Ir2Sr3Ge4 (space group C2/m, No. 12) by r²SCAN -> resistivity–mean free path product along the worst axis 123 ×10⁻¹⁶ Ω m²
In4Au3RhSr2 (space group P-4m2, No. 115) by r²SCAN -> resistivity–mean free path product along the worst axis 46.3 ×10⁻¹⁶ Ω m²
GaSc3S (space group Pnma, No. 62) by r²SCAN -> resistivity–mean free path product along the worst axis 147 ×10⁻¹⁶ Ω m²
Zn5Pd6Ti (space group P2/m, No. 10) by r²SCAN -> resistivity–mean free path product along the worst axis 30.0 ×10⁻¹⁶ Ω m²
Al2Pt8Rh (space group C2/m, No. 12) by r²SCAN -> resistivity–mean free path product along the worst axis 21.2 ×10⁻¹⁶ Ω m²
Al3Zn5Ba2 (space group P-4m2, No. 115) by r²SCAN -> resistivity–mean free path product along the worst axis 26.6 ×10⁻¹⁶ Ω m²
W8Zr3Hf (space group R3m, No. 160) by r²SCAN -> resistivity–mean free path product along the worst axis 16.7 ×10⁻¹⁶ Ω m²
MgAu6Zn5 (space group Immm) by r²SCAN -> resistivity–mean free path product along the worst axis 11.0 ×10⁻¹⁶ Ω m²
Zr2Te3 (space group R-3, No. 148) by r²SCAN+rVV10 -> resistivity–mean free path product along the worst axis 240 ×10⁻¹⁶ Ω m²
Bi4PtPd (space group P2_1/c, No. 14) by r²SCAN+rVV10 -> resistivity–mean free path product along the worst axis 27.5 ×10⁻¹⁶ Ω m²
Bi2PtMg8 (space group C2/m, No. 12) by r²SCAN -> resistivity–mean free path product along the worst axis 51.1 ×10⁻¹⁶ Ω m²
AuV6 (space group R-3, No. 148) by r²SCAN -> resistivity–mean free path product along the worst axis 15.7 ×10⁻¹⁶ Ω m²
Sn2GaMg8 (space group C2/m, No. 12) by r²SCAN -> resistivity–mean free path product along the worst axis 16.0 ×10⁻¹⁶ Ω m²
PtNi3 (space group Pmm2, No. 25) by r²SCAN -> resistivity–mean free path product along the worst axis 8.22 ×10⁻¹⁶ Ω m², transport spin polarization 36 %
Al2ZnAg (space group P4mm, No. 99) by r²SCAN -> resistivity–mean free path product along the worst axis 9.28 ×10⁻¹⁶ Ω m²
AuUGe (space group P6_3/mmc, No. 194) by r²SCAN -> resistivity–mean free path product along the worst axis 42.3 ×10⁻¹⁶ Ω m²
Au5CuSi (space group P4/mmm, No. 123) by r²SCAN -> resistivity–mean free path product along the worst axis 10.9 ×10⁻¹⁶ Ω m²
GaZr3CN (space group P-3m1, No. 164) by r²SCAN -> resistivity–mean free path product along the worst axis 55.1 ×10⁻¹⁶ Ω m²
RhBa6S (space group R-3, No. 148) by r²SCAN -> resistivity–mean free path product along the worst axis 81.9 ×10⁻¹⁶ Ω m², transport spin polarization -28 %
Zn6LaBa2 (space group P6/mmm, No. 191) by r²SCAN -> resistivity–mean free path product along the worst axis 16.6 ×10⁻¹⁶ Ω m²
RuTi6Sb2 (space group P-62m, No. 189) by r²SCAN -> resistivity–mean free path product along the worst axis 46.6 ×10⁻¹⁶ Ω m²
Mo3W8Ta (space group C2/m, No. 12) by r²SCAN -> resistivity–mean free path product along the worst axis 10.3 ×10⁻¹⁶ Ω m²
La2Rh7 (space group R-3m) by r²SCAN -> resistivity–mean free path product along the worst axis 23.9 ×10⁻¹⁶ Ω m²
Al9Ag2Sr3 (space group Immm, No. 71) by r²SCAN -> resistivity–mean free path product along the worst axis 44.6 ×10⁻¹⁶ Ω m²